First-principles data

## RbScZnBrCl5 (P1, triclinic)
LDA+U results
remark: doubtful: it includes the strain energy of another functional's geometry
ΔH_mix relative to RbScZnBr6 (P312) and RbScZnCl6 (P312): -0.347 meV atom⁻¹